Calculated properties

Cu4MgGa2Al2O4(AsO4)4 (space group P1) | r2SCAN | calculated insulating-spin bandgap: 1.48 eV
cubic Sc2O3, pair made of a substitutional fluorine impurity at the oxygen site and a substitutional zirconium impurity at the scandium site (F_O–Zr_Sc) | r2SCAN | (+1/+2) level relative to the valence band maximum: 3.91 eV | (0/+1) level relative to the valence band maximum: 4.00 eV | (-1/0) level relative to the valence band maximum: 4.61 eV | (-2/-1) level relative to the valence band maximum: 4.72 eV
VSnSb (space group Fddd, no. 70) | r2SCAN | orbital-resolved DOS at EF for V 3d (eV⁻¹ per V atom): 0.78 | orbital-resolved DOS at EF for Sn 5s (eV⁻¹ per Sn atom): 0.029 | orbital-resolved DOS at EF for Sn 5p (eV⁻¹ per Sn atom): 0.18 | orbital-resolved DOS at EF for Sb 5s (eV⁻¹ per Sb atom): 0.022 | orbital-resolved DOS at EF for Sb 5p (eV⁻¹ per Sb atom): 0.22
chalcopyrite CuGaSe2, holes | HSE06 with spin–orbit coupling | maximum power factor divided by relaxation time at 300 K: 10 ×10¹⁰ W/(m K² s) | maximum power factor divided by relaxation time at 600 K: 35 ×10¹⁰ W/(m K² s) | maximum power factor divided by relaxation time at 900 K: 64 ×10¹⁰ W/(m K² s)
Co21Ga2B6 (space group Fm-3m, no. 225) | r2SCAN | fractional change in magnetic moment per fractional change in volume: 1.17 | bulk modulus (K): 236 GPa
C30H32N6O2 (space group P-1, no. 2) | HSE06 | calculated Eg (direct): 3.90 eV | calculated Eg^SOC: 3.83 eV
Al2Cu2S2TeSe (space group Cm, no. 8), in the Sc2Cu2S2TeSe lattice | r2SCAN | lowest zone-centre optic mode frequency (negative when imaginary): -26.30 cm-1
In3GaSb4 (space group P-43m), interstitial Al | a hydrogen-like model (on r2SCAN+rVV10's band mass) (remark: a hydrogen-like estimate) | donor ionization energy: 0.00 eV
luzonite-type InGa3N4, substitutional magnesium impurity at the indium site (Mg_In), equilibrated with the crystal's decomposition phases | r2SCAN with HSE06 band edges (remark: further charges may be stable) | defect formation energy ΔHD,q (q = 0, EF = EV): 1.35 eV | defect formation energy ΔHD,q (q = -1, EF = EV): 1.81 eV
Yb2Be2NiSi2O10 (space group P21/c, no. 14) | r2SCAN+U | Yb-site μ_spin magnitude (incl. SOC): 0.85 Bohr magnetons | Ni-site μ_spin magnitude (incl. SOC): 1.69 Bohr magnetons | total spin magnetization with SOC: 0.18 μB per formula unit
TiIr2Pd (space group P4/mmm) | r2SCAN | interband part of Im ε(ω) at a photon energy of 0.5 eV: 23 | interband part of Im ε(ω) at a photon energy of 0.75 eV: 31 | interband part of Im ε(ω) at a photon energy of 1 eV: 35 | interband part of Im ε(ω) at a photon energy of 1.25 eV: 27 | interband part of Im ε(ω) at a photon energy of 1.5 eV: 36 | interband part of Im ε(ω) at a photon energy of 2 eV: 47
Co3Sn5Sb (space group P2/m) | r2SCAN | dNN(Co–Sb): 2.42 Å | dNN(Co–Sn): 2.48 Å
1T-PtTe2(0001)/monoclinic CuNbO3(110) interface | r2SCAN+rVV10 (remark: this method failed a lab check: work of separation) | ideal work of separation (W_sep): 0.409 J/m²
Zr2Co2Au (space group P4/mbm, no. 127) | r2SCAN | elastic stiffness C11: 233 GPa | elastic stiffness C12: 98.4 GPa | elastic stiffness C13: 112 GPa | elastic stiffness C33: 212 GPa | elastic stiffness C44: 68.3 GPa | elastic stiffness C66: 79.9 GPa
Sb on top of ZnO(10-10) | r2SCAN | interfacial energy σ: 1.10 J/m²
CsAuTl (space group P21/c, no. 14) | r2SCAN | ρλ figure of merit along the worst transport axis: 61.3 ×10⁻¹⁶ Ω m²
Y4Sb3 (space group I-43d), In substituting for Sb, 1 in 12 | OFR2 (remark: doubtful: it includes the strain energy of another functional's geometry) | substitution energy: 1.43 eV
CsHg (space group P-1) | r2SCAN | ΘD (elastic): 63.75 K
α-PbO2-type GeO2 (space group Pbcn) | r2SCAN | E_hull: 36 meV/atom | E_coh per atom: 4.97 eV per atom | D_calc: 6.35 g/cm³ [experiment: GeO2 (amorphous): density 3.63 g/cm³ (290 K); GeO2 (rutile, P42/mnm): cohesive energy 340.9 kcal/mol, or 4.928 eV per atom]
MnTi3Te6 (space group R-3, no. 148) | r2SCAN | fractional change in magnetic moment per fractional change in volume: 0.88 | bulk modulus (K): 38.7 GPa
Zr4Ni (space group P-1, no. 2) | r2SCAN | reflectivity at 450 nm: 55 % | reflectivity at 550 nm: 59 % | reflectivity at 633 nm: 61 % | reflectivity at 650 nm: 61 %
Ra2SrPoO6 (space group R-3) | r2SCAN | principal EFG component Vzz at the Po site: 0.169 ×10²¹ V/m² | asymmetry parameter of the electric field gradient at Po: 0.00 | principal EFG component Vzz at the O site: 10.4 ×10²¹ V/m² | asymmetry parameter of the electric field gradient at O: 0.06 | O quadrupolar coupling constant CQ (absolute value): 6.46 MHz | highest ν_NQR(O): 1.94 MHz
Sr2SmCu2TaO8 (space group P4/mmm) | r2SCAN+U | dNN(Cu–O): 1.96 Å | dNN(Ta–O): 1.96 Å | dNN(Sm–O): 2.46 Å | dNN(Sr–O): 2.79 Å
CsReBr6 (space group C2/c) | r2SCAN+rVV10 | total magnetic moment per atom: 0.25 Bohr magnetons per atom